PBE predicts that TaScO<sub>4</sub> (Cmc2<sub>1</sub>) has a unit cell volume of 308.3 Å³, a number of formula units Z of 4 and a volume per atom of 12.85 Å³.
r2SCAN predicts that Y3S4 (P63/m) has a unit cell volume of 399.6 Å³, a number of atoms in the cell of 14 and a volume per atom of 28.54 Å³.
PBEsol gives ZnCaBr<sub>2</sub> (R-3m) (remark: doubtful: two programs disagree under PBEsol) a unit cell volume (hexagonal axes) of 412.1 Å³ and a number of formula units Z of 3.
PBE predicts that InAu (Fm-3m) has a unit cell volume (8 atoms) of 190.7 Å³.
PBEsol gives RuTi<sub>5</sub> (P6<sub>3</sub>/mmc) a unit cell volume of 194.7 Å³ and a number of atoms in the cell of 12.
r²SCAN+rVV10 gives Mg<sub>2</sub>SrN<sub>2</sub> (P-3m1) a unit cell volume (Z = 1) of 71.15 Å³.
r²SCAN+U predicts that NiFe5O8 (C2/m) has a unit cell volume of 296.2 Å³, a number of atoms in the cell of 28 and a volume per atom of 10.58 Å³.
PBE0 predicts that TaLiOF<sub>4</sub> (Imm2) has a unit cell volume (14 atoms) of 197.3 Å³.
MACE-MPA-0+D3(BJ) (machine-learned potential) predicts that Na2ZnSnO4 (C2221) has a unit cell volume (32 atoms) of 480.6 Å³.
HSE06 predicts that CsBiN (C2/m) (remark: doubtful: it relaxed to a cell whose proportions differ from the given one's by over 8%) has a unit cell volume of 503.6 Å³ and a number of formula units Z of 4.
HSE06 gives Ni<sub>2</sub>MgO<sub>3</sub> (C2/m) a unit cell volume (24 atoms) of 220.7 Å³ and a volume per atom of 9.196 Å³.
r2SCAN predicts that Ga<sub>2</sub>AlZn<sub>3</sub>Au<sub>6</sub>Sr<sub>3</sub> (F222) has a unit cell volume (Z = 4) of 1292 Å³.